{"compound": "scheelite YbPO4", "method": "r²SCAN", "electron mass (in the ab plane) [m_e]": 47}
{"compound": "Y(NO3)3", "space_group": "#14", "system": "free holes", "method": "HSE06 + spin-orbit coupling", "remark": "The holes are so heavy that they may hop rather than move in bands, which the calculation assumes", "Seebeck coefficient at 300 K (doping 1e+18 per cm³) [μV/K]": 763, "Seebeck coefficient at 300 K (doping 1e+19 per cm³) [μV/K]": 565, "Seebeck coefficient at 300 K (doping 1e+20 per cm³) [μV/K]": 366, "Seebeck coefficient at 300 K (doping 1e+21 per cm³) [μV/K]": 164}